First-principles data

r2SCAN+U run on strontium vanadium oxide SrV₄O₉ in P4/n finished: net magnetization = 0.00 μ_B/atom
r²SCAN run on C15 NbCr₂ in Fd-3m, at a temperature of 600 K finished: cutoff frequency for 50% of the phonon heat transport = 115 cm^-1, cutoff frequency for 90% of the phonon heat transport = 246 cm^-1
HSE06+BSE run on SiO2 in C2221, +1.5% uniaxial strain along [001] finished: lowest direct exciton binding energy = 1.343 eV, index of refraction at 589 nm (excitons included) = 1.550; vs observed: unstrained SiO2 (quartz, P3121): refractive index 1.555 (average index); unstrained SiO2 (α-quartz, P3121): exciton binding energy 0.6 eV (single crystal, approximate, absorption edge minus first exciton peak)
r²SCAN run on Co2Rh7 in P-31m finished: Fermi-level DOS projected onto Co 3d orbitals (per eV per Co atom) = 1.04, Fermi-level DOS projected onto Rh 4d orbitals (per eV per Rh atom) = 0.97
r²SCAN run on Sr5Ag4Zn in P4/mmm finished: distance between the nearest strontium and zinc atoms = 3.36 Å, distance between the nearest strontium and silver atoms = 3.37 Å
mTASK run on H5NCl2 in Imm2 finished: electron effective mass = 0.72 m_e
r2SCAN+U run on Ca2HfMoO6 in P21/c finished: distance to the convex hull = 10 meV atom⁻¹, ρ = 6.05 g/cm^3, E_form (SOC) = -3.179 eV per atom
GGA-PBEsol run on Sn3Ge5 in I-42m (remark: doubtful: the k-mesh, or the interpolation on it, may be too coarse) finished: unit-cell edge length c = 6.020 Å
r²SCAN run on intermetallic Zr₂Al₃ in Fdd2, (111) face, outermost layer Zr, subsurface Al finished: work function = 3.71 eV
HSE run on Ni2AgSb in Fm-3m finished: lowest Γ-point phonon frequency excluding acoustic modes (imaginary reported as negative) = 143.4 cm^-1
dielectric-dependent PBE0 run on a-Ti₀.₈La₀.₂O₁.₁₆N₀.₅/4H-SiC (remark: a learned potential made the glass) finished: computed band-gap energy of the gate insulator = 3.378 eV
r²SCAN run on samarium rhodium hydride SmRhH₆ in R-3m (remark: 4f levels left out) finished: distance to the convex hull = 0.0 meV atom⁻¹, ρ = 6.29 g/cm^3